Computed values

Compound, Symmetry, Theory, Result
ScHfAg₄, P4/mmm, r2SCAN meta-GGA, volume of the conventional unit cell 110.7 Å³; number of atoms in the cell 6
CdZrMo₂S₆, P6₃/m, r2SCAN meta-GGA, unit cell volume 401.0 Å³; number of atoms in the cell 20
TiCoBi, F4̄3m, r2SCAN meta-GGA, cell volume V 214.8 Å³; number of formula units Z 4
Li₃Lu₂ScTe₆, P3̄1m, rMS-RPBEl, unit cell volume 331.8 Å³; number of atoms in the cell 12
MoGeSi, P4/nmm, r2SCAN meta-GGA, unit cell volume (Z = 2) 90.18 Å³
TiSnS₃Te, P3m1, r2SCAN+D3(BJ), unit cell volume (Z = 1) 138.8 Å³
Cr12Fe2Ru, I4/m, r2SCAN meta-GGA, volume of the unit cell 344.5 Å³; number of formula units Z 2; volume per atom 11.48 Å³
Li5PO, Cmc21, r2SCAN+rVV10, cell volume V (28 atoms) 321.7 Å³; volume per atom 11.49 Å³